First-principles data

When Ca3Ag4Al5Si2 in Immm is calculated with r²SCAN, the total spin moment is 0.00 μB per formula unit.
When magnesium hafnium tin selenide (Mg2HfSn2Se8) in C2/m, no. 12 is calculated with r2SCAN+rVV10, the total spin moment is 0.00 μB per formula unit.
When Gd4SnPTe2 in P2/m, no. 10 is calculated with r²SCAN (remark: another spin order may be lower), the total spin moment is 28.36 μB per formula unit.
When sodium neptunium oxide (NaNpO3) in Cc, no. 9 is calculated with r2SCAN+U, the total spin moment is 2.0 μB per formula unit.
We ran vdW-DF2 on the Cu-Co-Sn compound CuCo2Sn in P4/mmm, no. 123 (remark: another spin order may be lower) and found that its total spin moment is 1.51 μB per formula unit.
We ran r²SCAN on Co3BO6 in Pnma, no. 62 and found that its total spin moment is 0.00 μB per formula unit.
When mercury cadmium zinc telluride (HgCdZn2Te4) in I-4, no. 82 is calculated with r2SCAN+rVV10, the total spin moment is 0.00 μB per formula unit.
When the Ni-Pt compound Ni2Pt7 in P-31m, no. 162 is calculated with r²SCAN, the total spin moment is 0.00 μB per formula unit.
We ran GGA-PBE on the Rb-Ni-Bi compound Rb4NiBi2 in C222_1, no. 20 and found that its total spin moment is 0.00 μB per formula unit.
When cerium zirconium palladium antimonide (CeZrPd2Sb2) in C2/m, no. 12 is calculated with mBEEF, the total spin moment is 0.00 μB per formula unit.
When sodium copper aluminum silicide (Na2CuAl4Si2) in I4/mmm, no. 139 is calculated with r²SCAN, the total spin moment is 0.00 μB per formula unit.
We ran GGA-PBEsol on gold nickel fluoride (AuNiF6) in P3, no. 143 (remark: another spin order may be lower) and found that its total spin moment is 1.04 μB per formula unit.
We ran r²SCAN on Y5Ir2 in C2/c and found that its total spin moment is 0.00 μB per formula unit.
When NiP2F12 in I-42d, no. 122 is calculated with PBE+U (remark: another spin order may be lower), the total spin moment is 2.00 μB per formula unit.
We ran HSE on Mg4TiSi3O12 in P1, no. 1 and found that its total spin moment is 0.00 μB per formula unit.
When the Ho-Mg compound HoMg2 in Fd-3m, no. 227 is calculated with GGA-PBEsol (remark: another spin order may be lower), the total spin moment is 3.50 μB per formula unit.
When manganese germanide (Mn3Ge) in Pm-3m, no. 221 is calculated with GGA-PBE (remark: other calculations of this phase find no net moment), the total spin moment is 5.04 μB per formula unit.
When Li4Fe2WTeO12 in P1, no. 1 is calculated with r2SCAN+U, the total spin moment is 0.00 μB per formula unit.
When TcRu3Ge4 in P21 is calculated with r²SCAN, the total spin moment is 0.00 μB per formula unit.
We ran r²SCAN on the Ti-Ni-Zn compound TiNiZn in P6_3/mmc, no. 194 and found that its total spin moment is 0.00 μB per formula unit.
When gadolinium palladium phosphide (GdPd3P) in P4/nmm, no. 129 is calculated with PBE+U, the total spin moment is 7.12 μB per formula unit.
We ran r²SCAN on the Sc-Co-Pd-Ag compound Sc4CoPd2Ag in R-3m, no. 166 and found that its total spin moment is 0.00 μB per formula unit.
We ran r2SCAN+U on Ni3Sn2V(PO4)6 in R3, no. 146 and found that its total spin moment is 3.00 μB per formula unit.
When cesium cerium fluoride (Cs4CeF7) in C2/m, no. 12 is calculated with r2SCAN+U, the total spin moment is 1.00 μB per formula unit.